[HSE06+BSE] Be1 C8 Mg3 [No. 71]: refractive index at 589 nm with excitons = 2.209
[HSE06+BSE] γ-TeO2 [P212121], +1.5% shear strain between [010] and [001]: refractive index at 589 nm with excitons = 2.414; vs experiment: unstrained TeO2 (P41212): refractive index 2.26 (at 633 nm)
[HSE06+BSE] lonsdaleite (carbon) [No. 194]: refractive index at 589 nm with excitons = 2.369; vs experiment: C (phase not stated): refractive index 2.42 (at 589 nm, coordination 4)
[HSE06+BSE] Ca1 Co1 H6 Li1 [No. 216], +2% (110) biaxial strain, out-of-plane dimension fixed: refractive index at 589 nm with excitons = 2.029
[HSE06+BSE] chalcopyrite Ga0.5Al0.5N: refractive index at 589 nm with excitons = 2.329
[HSE06+BSE] Cd1 H6 Ir1 Na1 [No. 216], pressurized to 5 GPa: refractive index at 589 nm with excitons = 2.423
[G0W0+BSE] Ag1 H6 K2 Rh1 [No. 164]: refractive index at 589 nm with excitons = 1.964
[HSE06+BSE] zinc-blende AlAs [F-43m], -1.5% uniaxial strain along [110]: refractive index at 589 nm with excitons = 3.416; vs experiment: unstrained AlAs (sphalerite, F-43m): refractive index 3.2 (at 540 nm)